First-principles data

CsPbF3(100) grown on PtS(101); r²SCAN+rVV10; work of separation per unit area 0.71 J/m²; d_min (film–substrate) 2.12 Å; dipole-induced potential shift at the interface -1.93 eV
ZrSn3S8 (space group R-3m, rhombohedral); r²SCAN+D3(BJ); lowest zone-centre optic mode frequency (negative when imaginary) 13.66 cm⁻¹
BaSr2O3 (space group Immm, orthorhombic), strontium vacancy defect (VSr); r²SCAN with HSE06 band edges (remark: further charges may be stable); (2-/-) CTL above the VBM 0.89 eV; (2-/-) CTL below the CBM 3.04 eV
NaCd2MoF8 (space group Cmmm, orthorhombic); DFT-HSE06; computed band gap 2.98 eV
Cr4Zn2CN (space group P-3m1, trigonal); DFT-r2SCAN; elastic stiffness constant C11 284 GPa; elastic stiffness constant C12 55.3 GPa; elastic stiffness constant C13 70.9 GPa; elastic stiffness constant C33 266 GPa; elastic stiffness constant C44 96.6 GPa; elastic stiffness constant C14 -2.3 GPa
BaCa2Pt2 (space group I4/mmm, tetragonal); DFT-r2SCAN; Re εr at 633 nm wavelength 0.11; Im(ε) at 633 nm 9.6
Fe3Zn13 (space group Amm2, orthorhombic); DFT-r2SCAN; per-atom electron population of the occupied Fe(3d) states 6.9; Fe 3d-band center vs. EF (occupied states) -2.66 eV; per-atom electron population of the occupied Zn(3d) states 10; Zn 3d-band center vs. EF (occupied states) -7.92 eV
Be4CdS5 (space group P3m1, trigonal); DFT-PBEsol; enthalpy of formation -0.91 eV/atom
TiBiSb (space group Fmmm, orthorhombic); DFT-r2SCAN; titanium electric field gradient (Vzz) -2.72 ×10²¹ V/m²; (Vxx − Vyy)/Vzz at the Ti site 0.10; magnitude of CQ(Ti) 16.2 MHz; highest ν_NQR(Ti) 3.48 MHz; bismuth electric field gradient (Vzz) -49.7 ×10²¹ V/m²; (Vxx − Vyy)/Vzz at the Bi site 0.02
HgPbCl6 (space group R-3, rhombohedral); AK13 (remark: doubtful); directional harmonic mean hole mass ⟨1/mh*⟩⁻¹ 3.138 m_e
Pr2Co2SiC (space group Immm); DFT-r2SCAN; ωp 1.82 eV; Fermi-surface rms average of vF 2.55 ×10⁵ m/s; interconnect figure of merit ρλ 41.8 ×10⁻¹⁶ Ω m²; lowest Drude plasma frequency 1.42 eV; maximum Drude plasma frequency 2.36 eV; ρλ along the most favorable axis 30.8 ×10⁻¹⁶ Ω m²
ScTi2Pt9 (space group P4/mmm, tetragonal); DFT-r2SCAN; DOS at EF with SOC 0.32 per eV per atom; cohesive energy Ec including the spin-orbit interaction 5.95 eV/atom
Pd7Pt2Ga2 (space group Imm2, orthorhombic); DFT-r2SCAN; enthalpy of formation -0.35 eV/atom
ScCo2CSi (space group Fmm2); MACE-MPA-0 (machine-learned potential); average volume per atom 11.3 Å3/atom
CoCrZrO5 (space group P-1, triclinic); r²SCAN+U; maximum local magnetic moment 2.61 Bohr magnetons; μ0M 0.28 T; magnitude of the spin polarization at the Fermi level 100 %; energy of the lowest non-ferromagnetic order relative to the ferromagnetic state -11 meV per magnetic atom
NiZr2N2 (space group I4/mmm, tetragonal); DFT-PBEsol; B0 243 GPa
rock-salt PbSe; DFT-r2SCAN; longitudinal sound velocity vl (polycrystalline) 3.358 km/s; transverse wave speed cT in a polycrystalline solid 1.914 km/s; θD from elastic constants 205.0 K [experiment: longitudinal speed of sound = 3200 m/s, or 3.2 km/s (300 K, ultrasonic pulse-echo), transverse speed of sound = 1750 m/s (300 K, ultrasonic pulse-echo), Debye temperature = 138 K (200 K, calorimetric)]
AgTaF6 (space group C2/m, monoclinic); DFT-r2SCAN; computed band gap 3.91 eV
Ba(BF4)(PF6) (space group P-62m), (11-20) surface, ending in 2 F over BF2 and 2 F, from the bulk band edges; DFT-HSE06; surface electron affinity (EA) 2.46 eV
NdAu2Si2 (space group I4/mmm, tetragonal); DFT-r2SCAN; elastic stiffness constant C11 194 GPa; elastic stiffness constant C12 60.6 GPa; elastic stiffness constant C13 101 GPa; elastic stiffness constant C33 201 GPa; elastic stiffness constant C44 73.0 GPa; elastic stiffness constant C66 36.7 GPa
Ag2SeO4(011)/rhombohedral BaTiO3(11-20) junction; r²SCAN+rVV10 with HSE06 band edges; ΔEv (Ag2SeO4 relative to BaTiO3) -0.239 eV; ΔEc (Ag2SeO4 relative to BaTiO3) -1.87 eV
SrMo(BO3)2 (space group R-3, rhombohedral); r²SCAN+U and HSE06; static εr 9.8
LaZn2Si2 (space group P4/mmm, tetragonal); DFT-r2SCAN; ωp 5.19 eV; Fermi-surface rms average of vF 8.36 ×10⁵ m/s; interconnect figure of merit ρλ 15.8 ×10⁻¹⁶ Ω m²; lowest Drude plasma frequency 5.02 eV; maximum Drude plasma frequency 5.27 eV; ρλ along the most favorable axis 15.2 ×10⁻¹⁶ Ω m²
AlB2 (space group P6/mmm), -2% uniaxial strain along [1-100]; DFT-PBEsol; average volume per atom 8.3 Å3/atom
Ho3ScO6 (space group Ia-3, cubic); DFT-r2SCAN; ρ_calc 7.60 g/cc; decomposition energy (negative if stable) 26 meV/atom
Na3In3TcO8 (space group R-3m, rhombohedral); DFT-r2SCAN; magnetic moment 0.00 μB per atom
Ca3Mn2Si4O14 (space group C2/c, monoclinic); r²SCAN+U; electron DOS mass mde 6.2 m_e; effective density of states in the conduction band at 300 K 3.8e+20 per cm³; separation between the lowest conduction band and the next one of the same spin 0.00 eV; energy separation to the opposite-spin conduction band minimum 1.45 eV; mh* 21 m_e; hole DOS mass mdh 11 m_e
Ag3NbSe2S2 (space group Cmm2, orthorhombic), antisite sulfur on the selenium sublattice (SSe), in the growth limit that most favours this defect; r²SCAN+rVV10 with HSE06 band edges; formation energy (charge 0, Fermi level at VBM) 0.04 eV
Sn3GeSi (space group R3m, rhombohedral); DFT-PBEsol (remark: without LO-TO splitting); highest phonon wavenumber at q = 0 (without LO–TO splitting) 353 cm⁻¹
Ca2MnTeO6 (space group Fm-3m); PET-OMat-S (machine-learned potential) (remark: not the ground state); average volume per atom 12.9 Å3/atom
glassy Al2O3, yttrium-for-aluminum substitution (YAl), site-to-site average; DFT-HSE06 (remark: this method failed its lab check; a learned potential made the glass; often metastable; the carrier often lies away from the defect); (-/0) CTL above the VBM 5.55 eV; (-/0) CTL below the CBM -0.09 eV
LuH2O2Cl (space group Pnma, orthorhombic), phosphorus-for-oxygen substitution (PO) (site 1 of 2), on 1 of 16 sublattice sites; PBEsol+D3(BJ); total spin magnetic moment of the cell 1 Bohr magnetons; largest single-site spin moment (m_max) 0.601 Bohr magnetons